Simulation summary

ZnO3H4 in P1 was studied in a learned potential, harmonic, on a structure that the potential relaxed and DFT didn't, where its zero-point vibrational energy (ZPVE) from a machine-learning interatomic potential equals 192.3 meV/atom and its S_vib (298 K, MLIP) equals 119.2 J/(mol K).